DFT results

| Crystal | Space group | Functional | Remark | Formation enthalpy [eV/atom] |
|---|---|---|---|---|
| orthorhombic Y2Ca3Sb4 | Cmcm, no. 63 | r2SCAN meta-GGA | - | -1.17 |
| tetragonal SbAsSe | P4/nmm, no. 129 | mBEEF | - | 0.16 |
| trigonal BeCd2Mg3Se6 | P3m1, no. 156 | r2SCAN meta-GGA | - | -1.08 |
| Zr4Ag | I4/mmm | DFT-LDA | doubtful: it includes the strain energy of another functional's geometry | -0.05 |
| cubic Ag3Sb4F24 | I-43d, no. 220 | r2SCAN meta-GGA | - | -2.24 |
| rhombohedral Zr2PS2 | R-3m, no. 166 | r2SCAN meta-GGA | - | -1.67 |
| tetragonal VGdO4 | I4_1/amd, no. 141 | r2SCAN+D4 | - | -3.29 |
| KNpTaO6 | Imma | r2SCAN+U | - | -2.91 |
| tetragonal AuPt3Ca2Ge4 | P-4m2, no. 115 | r2SCAN meta-GGA | - | -0.74 |
| rhombohedral Al3RhMg2 | R-3m, no. 166 | WC | doubtful: it includes the strain energy of another functional's geometry | -0.42 |
| Y4ScSb5 | I4/m | r2SCAN+rVV10 | - | -1.33 |
| tetragonal AlZn2CuSe4 | I-42m, no. 121 | r2SCAN meta-GGA | - | -0.80 |
| rhombohedral KBS2 | R-3c, no. 167 | r2SCAN+rVV10 | - | -1.01 |
| La3TaN4 | Pmn21 | r2SCAN meta-GGA | - | -1.47 |
| Th2Ir2Pt4Ga | R-3m | r2SCAN meta-GGA | - | -0.90 |
| orthorhombic Rh5Ca2Ge4 | Fmmm, no. 69 | r2SCAN meta-GGA | - | -0.75 |